Calculated properties

Crystal	Space group	System	Functional	Remark	Result
Cs3NaU2Te6	C2/m, No. 12	-	r²SCAN+rVV10	-	spin polarization of the current 100 %
Zr2AgAuZn2	P-6m2, No. 187	-	HSE06	-	bulk modulus B_0 114 GPa
MoMnIr6	P4/mmm, No. 123	-	r²SCAN	-	L* 86; CIE 1976 a* coordinate 0.00; b* 0.00; C* 0.00
Ba2LaNbO6	P21/c, No. 14	-	r²SCAN	-	hole effective mass m_h* at 4° from [001] 3.0 m0; hole eff. mass (4° from bc-plane normal) 3.1 m0; hole effective mass along the b axis 5.0 m0
Zr6Ti12O	R-3m	neutral Ti vacancy (13-fold site), 38-atom cell	r²SCAN	-	average DOS within approximately ±0.4 eV of the Fermi level 1.096 states/eV per atom
barium oxide (BaO)	R3c, No. 161	-	r²SCAN	-	magnetization M 0.00 μB/atom
FeNi6Zn2	P-62m, No. 189	-	r²SCAN	-	Drude plasma frequency 5.36 eV; v_F,rms 4.41 ×10⁵ m/s; figure of merit ρ_0λ 9.05 ×10⁻¹⁶ Ω m²; ω_p,min 4.61 eV; maximum Drude plasma frequency 6.60 eV; ρ × λ (best axis) 5.10 ×10⁻¹⁶ Ω m²
Li3Pd2Ga4	P-3m1, No. 164	-	r²SCAN+DMFT at 600 K with a fixed double counting, paramagnetic	-	charge gap of the paramagnetic DMFT solution 0.0 eV; DFT+DMFT mass enhancement factor 1.01; DMFT-calculated electronic heat capacity coefficient per f.u. 5.2 mJ/(mol K²); maximum DMFT instantaneous local moment √⟨m_z²⟩ 0.72 μB; largest dynamically screened local magnetic moment along a single axis in the paramagnetic phase (DMFT) 0.02 μB
antiperovskite Fe3CuN	-	-	r²SCAN	-	volume dependence of the magnetic moment, ∂ln m/∂ln V 0.53; bulk modulus 196 GPa
BaMg2AgZn	I4mm	-	r²SCAN	-	bandwidth of hyperbolic dispersion 0.00 eV; average interband ε₂ between 800 and 2500 nm 37
SrMg2N2	P-3m1	+2% biaxial strain in the (0001) plane, other dimensions held	HSE06	-	calculated smallest direct gap 2.635 eV
Ca3TaNb3N8	R-3m, No. 166	neutral calcium vacancy, vs. pure elements, 30 atoms/cell	r²SCAN+SOC	doubtful: it includes the strain energy of another functional's geometry	ΔE_f 2.89 eV
Zn13Al3	Amm2, No. 38	-	r²SCAN	-	bulk modulus B_0 83 GPa
Zn4SSeTe2	Amm2, No. 38	-	GGA-PBEsol	-	frequency of the lowest Γ-point optical mode (negative values denote imaginary frequencies) 43.51 cm⁻¹
SrAg4Cd	Cmmm, No. 65	start: r²SCAN	G0W0@r²SCAN	-	hot-electron lifetime at 2 eV (G0W0) 5.39 fs; G₀W₀ IMFP for 2 eV electrons 4.2 nm; G0W0 quasiparticle lifetime of holes 2 eV below the Fermi level 5.3 fs; hole IMFP at 2 eV (G0W0) 4.9 nm; G₀W₀ IMFP for 5 eV electrons 1.2 nm
Hf6VSb2	P-62m, No. 189	-	BLYP	doubtful: it includes the strain energy of another functional's geometry	E_f -0.18 eV per atom
bixbyite indium(III) oxide	-	silicon at the indium position next to germanium at the indium position	r²SCAN	-	pairing energy (Ge_In^{+1} + Si_In^{+1} → (Ge_In–Si_In)^{+2}, energy cost of separating the pair) -0.13 eV
Ta(110) on a polar orthorhombic hafnia-structured ZrO2(110) substrate	-	-	r²SCAN+rVV10	this method failed a lab check: a work of adhesion's change between two substrates	interfacial work of separation 2.37 J/m2; adhesion energy W_ad (capped at twice the metal's surface energy) 2.37 J/m2; equilibrium wetting angle θ_eq 99.8 °
ZnSnF4	P-1	-	HSE06	-	calculated min. direct gap 4.47 eV; ρ 5.02 g cm⁻³; energy above the convex hull of competing phases 28 meV atom⁻¹
Y3BiAs	Pnma, No. 62	-	r²SCAN+rVV10	-	As 4s orbital occupancy per atom 1.5; E_F-referenced center of mass of the occupied As 4s partial DOS -11.23 eV; As 4p orbital occupancy per atom 3.8; E_F-referenced center of mass of the occupied As 4p partial DOS -3.26 eV
Ag2SiS3	Cmc21	(110) surface, ending in 2 S over Si	r²SCAN	-	surface formation energy 0.36 J/m2
W2GaSi3	P4mm, No. 99	-	r²SCAN	-	real part of the dielectric constant at a wavelength of 633 nm 17; dielectric loss factor ε″ at 633 nm wavelength 7.9
Mn3Ir	P63/mmc, No. 194	-	r²SCAN	-	Fermi-level density of states 0.51 per eV per atom
Sc2AlGe2	Immm, No. 71	-	r²SCAN	-	bulk resistivity times mean free path along the axis where the product is largest 22.1 ×10⁻¹⁶ Ω m²
ZrZnGa	P63/mmc, No. 194	-	r²SCAN	-	magnitude of the Zn quadrupole coupling constant 10.1 MHz; highest nuclear quadrupole resonance frequency of zinc 3.04 MHz; zz component of the Ga electric-field-gradient tensor in its principal axis system 4.57 ×10²¹ V/m²; EFG asymmetry (Ga) 0.00; magnitude of the Ga quadrupole coupling constant 18.9 MHz; highest nuclear quadrupole resonance frequency of gallium 9.44 MHz
bismuth niobate (BiNbO4)	Cmc21, No. 36	-	HSE06	-	frequency of the lowest Γ-point optical mode (negative values denote imaginary frequencies) -111.3 cm⁻¹
C2H18MnN2O12S2	P-1	-	r²SCAN+U+rVV10	-	magnitude of the S quadrupole coupling constant 1.77 MHz; highest nuclear quadrupole resonance frequency of sulfur 0.911 MHz
ZnO(0001)A [P63mc] on top of Si(111) [Fd-3m], lattice match 2	-	-	r²SCAN+rVV10 with dielectric-dependent hybrid r²SCAN band edges	this method missed its lab check	conduction band discontinuity ΔE_c (positive if higher in ZnO) 0.60 eV
Sc5O7(101)	C2/m, No. 12	terminated by O over O and O	r²SCAN	-	surface formation energy 1.28 J/m2
Ta2FeCo	Amm2, No. 38	-	r²SCAN	-	real part of the dielectric constant at a wavelength of 633 nm 7.5; dielectric loss factor ε″ at 633 nm wavelength 30
ZrVO4F	C2/m, No. 12	free holes	HSE06 + spin-orbit coupling	The holes are so heavy that they may hop rather than move in bands, which the calculation assumes	300 K Seebeck coefficient when doped to 1e+18 carriers per cubic centimeter 772 μV/K; 300 K Seebeck coefficient when doped to 1e+19 carriers per cubic centimeter 573 μV/K; 300 K Seebeck coefficient when doped to 1e+20 carriers per cubic centimeter 375 μV/K; 300 K Seebeck coefficient when doped to 1e+21 carriers per cubic centimeter 176 μV/K
Bi2CuNbO6	P21/c	-	r²SCAN	-	m_e* (DOS) 0.77 m0; effective density of states in the conduction band at 300 K 1.7e+19 cm^-3; E_CB2 − E_CB1 0.27 eV; effective hole mass 1.5 m0; density of states effective mass of holes 1.5 m0; effective density of states for holes at T = 300 K 4.4e+19 cm^-3